{"formula": "triclinic C₃₆H₃₀Br₂MnO₂P₂", "sg": "#1", "xc": "r²SCAN+rVV10", "energy above the hull (EAH) [meV/atom]": 155, "cohesion energy [eV/atom]": 5.15, "density [g cm⁻³]": 1.59}
{"formula": "rhombohedral SrBaSeS", "sg": "#160", "xc": "r²SCAN+rVV10", "volume [Å^3/atom]": 31.5}